Calculated properties

Compound & Theory & Remark & Result \\
\hline
amorphous Ge–Te–Se (43 at.% Ge, 17 at.% Te and 40 at.% Se) & r2SCAN+rVV10 & a learned potential made the glass & harmonic phonon specific heat at 100 K 0.212 J/g·K; harmonic phonon specific heat at 150 K 0.249 J/g·K; harmonic phonon specific heat at 200 K 0.267 J/g·K; harmonic phonon specific heat at 250 K 0.276 J/g·K; harmonic phonon specific heat at 300 K 0.282 J/g·K; harmonic phonon specific heat at 400 K 0.287 J/g·K \\
amorphous Ge–Sb–Se–S (22 at.% Ge, 20 at.% Sb, 19 at.% Se and 39 at.% S) & r2SCAN+rVV10 & a learned potential made the glass & harmonic phonon specific heat at 100 K 0.229 J/g·K; harmonic phonon specific heat at 150 K 0.283 J/g·K; harmonic phonon specific heat at 200 K 0.313 J/g·K; harmonic phonon specific heat at 250 K 0.330 J/g·K; harmonic phonon specific heat at 300 K 0.340 J/g·K; harmonic phonon specific heat at 400 K 0.352 J/g·K \\
amorphous HfLaScON (19.6 at.% Hf, 11.1 at.% La, 7.7 at.% Sc, 49.9 at.% O and 11.7 at.% N) & r2SCAN+rVV10 & a learned potential made the glass & harmonic phonon specific heat at 500 K 0.356 J/g·K; harmonic phonon specific heat at 600 K 0.366 J/g·K \\
amorphous zinc gallium oxide (Ga/(Zn+Ga) = 0.21) & r2SCAN+rVV10 & a learned potential made the glass & harmonic phonon specific heat at 100 K 0.237 J/g·K; harmonic phonon specific heat at 150 K 0.332 J/g·K; harmonic phonon specific heat at 200 K 0.404 J/g·K; harmonic phonon specific heat at 250 K 0.457 J/g·K; harmonic phonon specific heat at 300 K 0.495 J/g·K; harmonic phonon specific heat at 400 K 0.542 J/g·K \\
amorphous AlZrON (24.3 at.% Al, 17.6 at.% Zr, 30.8 at.% O and 27.3 at.% N) & r2SCAN+rVV10 & a learned potential made the glass & harmonic phonon specific heat at 500 K 0.682 J/g·K; harmonic phonon specific heat at 600 K 0.712 J/g·K \\
amorphous titanium tantalum zirconium oxide (Ta/(Ti+Ta+Zr) = 0.16, Zr/(Ti+Ta+Zr) = 0.13) & r2SCAN+rVV10 & a learned potential made the glass & harmonic phonon specific heat at 500 K 0.623 J/g·K; harmonic phonon specific heat at 600 K 0.647 J/g·K \\
amorphous tantalum yttrium aluminum oxide (Y/(Ta+Y+Al) = 0.22, Al/(Ta+Y+Al) = 0.19) & r2SCAN+rVV10 & a learned potential made the glass & harmonic phonon specific heat at 100 K 0.143 J/g·K; harmonic phonon specific heat at 150 K 0.213 J/g·K; harmonic phonon specific heat at 200 K 0.268 J/g·K; harmonic phonon specific heat at 250 K 0.310 J/g·K; harmonic phonon specific heat at 300 K 0.341 J/g·K; harmonic phonon specific heat at 400 K 0.384 J/g·K \\
amorphous Co75Zr20P5 & DFT (r2SCAN) & a learned potential made the glass; some cells are partly ordered & harmonic phonon specific heat at 500 K 0.380 J/g·K; harmonic phonon specific heat at 600 K 0.383 J/g·K \\
amorphous Fe–Co–B (49 at.% Fe, 31 at.% Co and 20 at.% B) & DFT (r2SCAN) & a learned potential made the glass & harmonic phonon specific heat at 500 K 0.493 J/g·K; harmonic phonon specific heat at 600 K 0.502 J/g·K \\
amorphous Fe74B15Nb11 & DFT (r2SCAN) & a learned potential made the glass & harmonic phonon specific heat at 500 K 0.446 J/g·K; harmonic phonon specific heat at 600 K 0.453 J/g·K \\
amorphous Ge–Te–Se (30 at.% Ge, 38 at.% Te and 32 at.% Se) & r2SCAN+rVV10 & a learned potential made the glass & harmonic phonon specific heat at 100 K 0.192 J/g·K; harmonic phonon specific heat at 150 K 0.223 J/g·K; harmonic phonon specific heat at 200 K 0.238 J/g·K; harmonic phonon specific heat at 250 K 0.245 J/g·K; harmonic phonon specific heat at 300 K 0.250 J/g·K; harmonic phonon specific heat at 400 K 0.255 J/g·K \\
amorphous hafnium silicon aluminum oxide (Si/(Hf+Si+Al) = 0.26, Al/(Hf+Si+Al) = 0.19) & r2SCAN+rVV10 & a learned potential made the glass & harmonic phonon specific heat at 100 K 0.139 J/g·K; harmonic phonon specific heat at 150 K 0.211 J/g·K; harmonic phonon specific heat at 200 K 0.271 J/g·K; harmonic phonon specific heat at 250 K 0.319 J/g·K; harmonic phonon specific heat at 300 K 0.356 J/g·K; harmonic phonon specific heat at 400 K 0.407 J/g·K \\
amorphous Zr–Ti–Si (75 at.% Zr, 18 at.% Ti and 7 at.% Si) & DFT (r2SCAN) & a learned potential made the glass; some cells are partly ordered & harmonic phonon specific heat at 100 K 0.216 J/g·K; harmonic phonon specific heat at 150 K 0.262 J/g·K; harmonic phonon specific heat at 200 K 0.283 J/g·K; harmonic phonon specific heat at 250 K 0.294 J/g·K; harmonic phonon specific heat at 300 K 0.300 J/g·K; harmonic phonon specific heat at 400 K 0.307 J/g·K \\
amorphous tin zinc gallium oxide (Zn/(Sn+Zn+Ga) = 0.36, Ga/(Sn+Zn+Ga) = 0.26) & r2SCAN+rVV10 & a learned potential made the glass & harmonic phonon specific heat at 500 K 0.506 J/g·K; harmonic phonon specific heat at 600 K 0.522 J/g·K \\
amorphous Co62Fe19B14Si5 & DFT (r2SCAN) & a learned potential made the glass & harmonic phonon specific heat at 100 K 0.232 J/g·K; harmonic phonon specific heat at 150 K 0.327 J/g·K; harmonic phonon specific heat at 200 K 0.382 J/g·K; harmonic phonon specific heat at 250 K 0.415 J/g·K; harmonic phonon specific heat at 300 K 0.437 J/g·K; harmonic phonon specific heat at 400 K 0.461 J/g·K \\
amorphous silicon aluminum oxide (Al/(Si+Al) = 0.28) & r2SCAN+rVV10 & a learned potential made the glass & harmonic phonon specific heat at 100 K 0.264 J/g·K; harmonic phonon specific heat at 150 K 0.419 J/g·K; harmonic phonon specific heat at 200 K 0.549 J/g·K; harmonic phonon specific heat at 250 K 0.658 J/g·K; harmonic phonon specific heat at 300 K 0.750 J/g·K; harmonic phonon specific heat at 400 K 0.888 J/g·K \\
amorphous Ge–As–Se (24 at.% Ge, 39 at.% As and 37 at.% Se) & r2SCAN+rVV10 & a learned potential made the glass & harmonic phonon specific heat at 100 K 0.220 J/g·K; harmonic phonon specific heat at 150 K 0.268 J/g·K; harmonic phonon specific heat at 200 K 0.291 J/g·K; harmonic phonon specific heat at 250 K 0.303 J/g·K; harmonic phonon specific heat at 300 K 0.311 J/g·K; harmonic phonon specific heat at 400 K 0.318 J/g·K \\
amorphous Sb59Se41 & r2SCAN+rVV10 & a learned potential made the glass & harmonic phonon specific heat at 100 K 0.190 J/g·K; harmonic phonon specific heat at 150 K 0.214 J/g·K; harmonic phonon specific heat at 200 K 0.224 J/g·K; harmonic phonon specific heat at 250 K 0.229 J/g·K; harmonic phonon specific heat at 300 K 0.232 J/g·K; harmonic phonon specific heat at 400 K 0.235 J/g·K \\
amorphous lanthanum hafnium aluminum oxide (Hf/(La+Hf+Al) = 0.32, Al/(La+Hf+Al) = 0.29) & r2SCAN+rVV10 & a learned potential made the glass & harmonic phonon specific heat at 100 K 0.151 J/g·K; harmonic phonon specific heat at 150 K 0.222 J/g·K; harmonic phonon specific heat at 200 K 0.276 J/g·K; harmonic phonon specific heat at 250 K 0.317 J/g·K; harmonic phonon specific heat at 300 K 0.347 J/g·K; harmonic phonon specific heat at 400 K 0.385 J/g·K \\
amorphous Ti–Zr–N (42 at.% Ti, 22 at.% Zr and 36 at.% N) & DFT (r2SCAN) & a learned potential made the glass & harmonic phonon specific heat at 500 K 0.509 J/g·K; harmonic phonon specific heat at 600 K 0.521 J/g·K \\
amorphous tantalum silicon oxide (Si/(Ta+Si) = 0.12) & r2SCAN+rVV10 & a learned potential made the glass & harmonic phonon specific heat at 500 K 0.369 J/g·K; harmonic phonon specific heat at 600 K 0.383 J/g·K \\
amorphous SiCN (atomic ratio Si:C:N = 31:51:18, 2.903 g/cm3) & r2SCAN+rVV10 & a learned potential made the glass & harmonic phonon specific heat at 100 K 0.142 J/g·K; harmonic phonon specific heat at 150 K 0.298 J/g·K; harmonic phonon specific heat at 200 K 0.454 J/g·K; harmonic phonon specific heat at 250 K 0.597 J/g·K; harmonic phonon specific heat at 300 K 0.722 J/g·K; harmonic phonon specific heat at 400 K 0.917 J/g·K \\
amorphous Si79Ca21 oxynitride with 36% N & r2SCAN+rVV10 & a learned potential made the glass & harmonic phonon specific heat at 100 K 0.242 J/g·K; harmonic phonon specific heat at 150 K 0.392 J/g·K; harmonic phonon specific heat at 200 K 0.519 J/g·K; harmonic phonon specific heat at 250 K 0.626 J/g·K; harmonic phonon specific heat at 300 K 0.714 J/g·K; harmonic phonon specific heat at 400 K 0.845 J/g·K \\
amorphous Fe77B13Mo10 & DFT (r2SCAN) & a learned potential made the glass & harmonic phonon specific heat at 500 K 0.437 J/g·K; harmonic phonon specific heat at 600 K 0.443 J/g·K \\